Computed values

CoCrO$_{4}$ [Cmcm] | r2SCAN+U | highest mode slope: 2.0 cm-1/GPa | highest mode Gruneisen parameter: 0.15 | least Gruneisen parameter of modes from 50 cm-1: -0.16 | bulk modulus: 73 GPa
YMg$_{6}$Ni$_{6}$ [Immm] | DFT-r2SCAN | unscreened plasma energy of free electrons: 3.74 eV | least unscreened plasma energy over polarisations: 3.00 eV | lowest plasmon: 12.33 eV | plasmonic quality −ε1/ε2 at 633 nm: 0.64 | sunlight absorbed by an opaque piece: 35 % | daylight through a 10 nm film: 33 %
VP$_{2}$O$_{7}$ [Fdd2] | r2SCAN+U | net magnetic moment: 0.0 μB per atom
ReTeS [F-43m], hole transport | HSE06 with spin–orbit coupling | Seebeck coefficient at 600 K (doping 1e+18 per cm³): 326 μV/K | Seebeck coefficient at 600 K (doping 1e+19 per cm³): 309 μV/K | Seebeck coefficient at 600 K (doping 1e+20 per cm³): 136 μV/K